HSE06 predicts that lanthanum tantalate in I4₁/amd has a lowest optical phonon at the zone centre (negative if imaginary) of 83.34 cm⁻¹.